Computed values

Calculations on Y6Te5Se in C2/m with r2SCAN+rVV10 yield a density of states at the Fermi energy of 0.29 per eV per atom. Calculations on Na6RhF12 in P-1 with DFT-r2SCAN yield a dNN(Rh–F) of 1.84 Å, a smallest fluorine–fluorine separation d_min of 2.04 Å and a dNN(Na–F) of 2.17 Å. With DFT-HSE06, we obtain for RbSrSbCl6 in P312 a calculated energy band gap of 4.37 eV. With DFT-PBEsol, we obtain for CaAu2Si2 in I4/mmm a N(E) within ~0.2 eV of EF of 0.276 states/eV per atom, a direction-averaged Drude plasma frequency of 5.607 eV, a Drude ħω_p (ab-plane component) of 5.357 eV, an intraband plasma energy for polarisation parallel to the c axis of 6.076 eV, a bulk resistivity × MFP, directional mean of 14.59 10⁻¹⁶ Ω m² and a resistivity–mean free path product in the basal plane of 15.86 10⁻¹⁶ Ω m². Calculations on Ba6Al4(B6O13)(B6O14)(BO3)2 in P-1 with PBE0 yield a formation energy of -2.87 eV/atom. Calculations on LiLa2OsO6 in P21/c with DFT-PBEsol yield a formation energy of -2.54 eV/atom. Calculations on NaAgSnCl6 in P-31c with r2SCAN+rVV10 shifted to the HSE06 gap yield an E_onset (direct absorption, α = 1/μm) of 3.30 eV, a calculated absorption onset energy minus bandgap of 0.45 eV, an E_onset (direct absorption, α = 10/μm) of 3.48 eV, a coefficient of direct absorption for 589 nm light of 0.00 per μm and an ideal solar cell efficiency η (thickness L = 0.5 μm, direct absorption) of 2.5 %. With r2SCAN+rVV10, we obtain for Ba2YTaS6 in Fm-3m a me* (DOS) of 2.5 mₑ, an effective density of states at the conduction band edge at 300 K of 9.8e+19 cm^-3, an energy separation between the two lowest conduction bands of 0.00 eV, an effective hole mass of 0.96 mₑ, a hole DOS effective mass of 2.8 mₑ and a 300 K effective density of valence-band states NV of 1.2e+20 cm^-3. With PET-MAD-S 1.6 (machine-learned potential), we obtain for RbAu2PSe4 in I222 a bulk modulus K of 17 GPa. With DFT-HSE06, we obtain for Ba2LaFe2O7 in I4/mmm a max. abs. magnetic moment per Fe atom (within atomic spheres) of 3.78 μB and a max. abs. magnetic moment per O atom (within atomic spheres) of 0.14 μB. With DFT-r2SCAN, we obtain for AgW3O9F in Cc a 2p-projected electron count per F site in the occupied bands of 5.6 and an occupied F 2p band center relative to the valence band maximum of -4.13 eV. Calculations on RbSrH2F in P4/mmm with DFT-r2SCAN yield a principal component of the electric field gradient at the rubidium site of -0.58 ×10²¹ V/m², a ηQ(Rb) of 0.00, a magnitude of CQ(Rb) of 1.87 MHz, a highest Rb NQR frequency of 0.934 MHz, a principal component of the electric field gradient at the strontium site of -3.67 ×10²¹ V/m² and a ηQ(Sr) of 0.00.